First-principles data

ZnNi₂Au (space group I4̄m2, tetragonal) was studied in GGA-PBEsol, where its lowest optical phonon at the zone centre (negative if imaginary) equals 129.4 cm⁻¹.